Calculated properties

r²SCAN gives SrZn(SeO3)2 in P21/c an effective mass of holes in a direction inclined at 21° to [10−1] of 6.8 m0, an effective mass of holes in the b direction of 7.0 m0 and an effective mass of holes in a direction inclined at 22° to [101] of 9.8 m0. r2SCAN+rVV10 gives monoclinic yttrium silver tin telluride (YAgSnTe3) in P21/m, #11 an effective mass of holes in the b direction of 0.29 m0, an effective hole mass along a direction tilted 10° from the normal to the a–b plane of 0.78 m0 and a hole effective mass at 10° from the a axis of 0.84 m0. r²SCAN gives monoclinic BaGeV2O8 in C2/m, #12 an effective mass of holes in the b direction of 1.2 m0, a hole effective mass at 8° from the a axis of 4.2 m0 and an effective hole mass along a direction tilted 8° from the normal to the a–b plane of 18 m0. r2SCAN+U gives maricite-type NaNiPO4 a hole effective mass along the a axis of 3.0 m0, an effective mass of holes in the b direction of 4.4 m0 and a c-axis hole mass m_h,c of 4.8 m0.